DFT results

SrCa3SiGe (#1) | PBEsol | volume: 28.2 Å³ per atom
K6SrCl8 (#225) | r2SCAN+rVV10 | mean Bader basin volume (K): 21.5 Å³ | mean Bader basin volume (Sr): 18.3 Å³ | mean Bader basin volume (Cl): 38.2 Å³